With DFT-r2SCAN, we obtain for YIrC [P4_2/mmc] an absorption cross section per unit volume of a small sphere in water from 400 to 700 nm of 21 μm²/μm³ and an absorption cross section per unit volume of a small sphere in water from 700 to 1350 nm of 7.8 μm²/μm³.
Calculations on HfTa2Sn [P2_1/m] with DFT-r2SCAN yield a per-atom electron population of the occupied Sn(5p) states of 3.1 and a band center ε_5p − E_F of occupied Sn states of -3.18 eV.